DFT results

With revPBE+D3(BJ), we obtain for spinel ZnGa$_{2}$O$_{4}$ [#227] a volume of the conventional unit cell of 597.6 Å³ and a number of atoms in the cell of 56.